cadmium sulfide (R3m) | r2SCAN+rVV10 | ΔE_hull 0.0 meV atom⁻¹ | atomization energy per atom 2.99 eV/atom | volumetric mass density 4.79 g/cm3 [experiment: CdS (phase not stated): cohesive energy = 128 kcal/mol, density = 4.82 g/cm³ (single crystal, hexagonal, class 6mm)]
Au4 Cu1 Sn3 Sr2 (P-4m2) | r²SCAN | reflectivity (450 nm) 59 % | reflectivity (550 nm) 62 % | reflectivity (633 nm) 57 % | reflectivity (650 nm) 57 %
wurtz-kesterite copper zinc silicon sulfide, +2% uniaxial strain along [100] | GGA-PBEsol | wavenumber of the lowest-lying optical phonon at the Brillouin zone centre (negative if imaginary) 68.52 1/cm | mean electronic dielectric constant ε_∞ 7.797 | static refractive index n(0) averaged over directions 2.792
Ir1 Mg2 Zn1 (Pmmn) | r²SCAN | interband contribution to ε_2 at 0.5 eV 42 | interband contribution to ε_2 at 0.75 eV 50 | interband contribution to ε_2 at 1 eV 35 | interband contribution to ε_2 at 1.25 eV 28 | interband contribution to ε_2 at 1.5 eV 26 | interband contribution to ε_2 at 2 eV 20